Calculated properties

- nickel titanium [Immm, no. 71]: MACE-MPA-0 (machine-learned potential) unit cell volume (Z = 6) 167.4 Å³
- Sr3O2Se [P-3m1]: SevenNet-0 (machine-learned potential) unit cell volume 129.5 Å³, number of atoms in the cell 6
- CoFe6Mo [P-6m2, no. 187]: MACE-MPA-0 (machine-learned potential) unit cell volume (Z = 1) 94.68 Å³
- wurtzite cuprous iodide [P63mc, no. 186]: PET-OMAD-S (machine-learned potential) unit cell volume 105.7 Å³, number of formula units Z 2, volume per atom 26.42 Å³
- PtTa [Pm-3m, no. 221]: LDA unit cell volume (Z = 1) 32.48 Å³
- rock-salt lead(II) selenide [Fm-3m, no. 225]: PBE unit cell volume (8 atoms) 240.8 Å³, volume per atom 30.10 Å³
- CaIn2 [P63/mmc, no. 194]: PBEsol unit cell volume (Z = 2) 155.8 Å³, volume per atom 25.96 Å³
- Ag2KNaTe2 [P-3m1, no. 164]: MACE-MPA-0 (machine-learned potential) unit cell volume 175.2 Å³, number of formula units Z 1, volume per atom 29.19 Å³
- B4P4W11 [P-4m2, no. 115]: r²SCAN unit cell volume 246.2 Å³, number of atoms in the cell 19, volume per atom 12.96 Å³
- AgLiS6Ta2 [Cmmm, no. 65]: rev-vdW-DF2 unit cell volume (20 atoms) 400.8 Å³
- spinel copper thiochromite: PBEsol unit cell volume (Z = 8) 914.9 Å³
- MoSi [Pm-3m, no. 221]: rev-vdW-DF2 unit cell volume (2 atoms) 28.24 Å³
- Ba3PdSe5 [P21/m, no. 11]: r2SCAN+rVV10 unit cell volume 556.7 Å³, number of atoms in the cell 18
- HfNbPtS6 [P3m1, no. 156]: rVV10 unit cell volume (Z = 1) 187.1 Å³
- Ta3TiSi4 [Fmmm]: PW91 unit cell volume (32 atoms) 502.5 Å³
- NaPRb2 [P63/mmc, no. 194]: HSE06 unit cell volume (8 atoms) 273.5 Å³, volume per atom 34.18 Å³
- Cl7Nb3Se5 [P21/m, no. 11]: r2SCAN+rVV10 unit cell volume (30 atoms) 747.0 Å³
- KAgAl2S4 [I-42m]: HSE06 unit cell volume 378.2 Å³, number of atoms in the cell 16
- Pd4Cu3Ga2 [P-3m1]: PET-OMat-S (machine-learned potential) unit cell volume 125.3 Å³, number of atoms in the cell 9
- CaLa4Y [P4/mmm, no. 123]: PET-MAD-S 1.6 (machine-learned potential) unit cell volume 221.0 Å³, number of formula units Z 1
- 3R-copper gallium oxide: r²SCAN unit cell volume (hexagonal axes) 130.7 Å³, number of atoms in the cell 12
- FHNa2 [Pnma, no. 62]: PBE unit cell volume 257.9 Å³, number of formula units Z 4
- MoZrS4 [Cmmm]: r²SCAN unit cell volume 252.0 Å³, number of atoms in the cell 12
- bismuth indate [R3c, no. 161]: r²SCAN unit cell volume (hexagonal axes) 435.0 Å³, number of formula units Z 6